Simulation summary

Calculations on orthorhombic NiLa4Si3 (001) [Pmm2] (outermost layer La, subsurface Si and Ni) with r²SCAN yield a work function Φ of 2.5 eV.